DFT results

We ran r2SCAN+rVV10 on triclinic At1 Se4 Ta1 (P-1) and found that its bare plasma frequency ω_pl is 1.20 eV, its Fermi velocity v_F (rms) is 2.51 ×10⁵ m/s, its ρ_0λ product is 101 ×10⁻¹⁶ Ω m², its minimum plasma frequency is 0.54 eV, its largest intraband plasma frequency is 1.81 eV and its ρ × λ (best axis) is 53.7 ×10⁻¹⁶ Ω m².